HSE06 run on Ru2TiSi in Fm-3m finished: electronic dielectric constant = 20.9, optical refractive index = 4.57, birefringence magnitude = 0.000, optical reflectivity at photon energies below Eg = 0.411, high-frequency polarizability α∞ = 11.0 Å³ per formula unit